[LDA] Ga2O3 in R3m: cell volume (hexagonal axes) = 154.5 Å³, number of atoms in the cell = 15, volume per atom = 10.30 Å³
[r2SCAN+rVV10] Ta2BSe2 in R-3m, no. 166: cell volume (hexagonal axes, 15 atoms) = 260.9 Å³
[r2SCAN+D3(BJ)] Zr2TaSe4Te2 in C2/m: cell volume (18 atoms) = 475.0 Å³
[PBE+D3(BJ)] BiSb5Te9 in Cm: cell volume (Z = 2) = 955.3 Å³, volume per atom = 31.84 Å³
[r²SCAN] VCr3N in P4/nmm, no. 129: cell volume = 111.2 Å³, number of formula units Z = 2
[rev-vdW-DF2] Hf3S2SeTe3 in R3, no. 146: cell volume (hexagonal axes, Z = 3) = 715.0 Å³
[rMS-RPBEl] rhombohedral double perovskite Ba2BiSbO6: cell volume (hexagonal axes) = 485.2 Å³, number of atoms in the cell = 30
[r2SCAN+rVV10] Hf4Al11Si in Pmmm, no. 47: cell volume (Z = 1) = 265.0 Å³
[r2SCAN+U] Na2NiTiO4 in P2/c, no. 13: cell volume = 167.2 Å³, number of formula units Z = 2, volume per atom = 10.45 Å³
[PBEsol] Pd2Co3Ni2 in R3m, no. 160: cell volume (hexagonal axes) = 248.3 Å³, number of formula units Z = 3
[r2SCAN+rVV10] InBN2 in Cmm2, no. 35: cell volume = 110.7 Å³, number of atoms in the cell = 8
[PBEsol] Ti2GeO6 in C2, no. 5: cell volume = 306.2 Å³, number of atoms in the cell = 18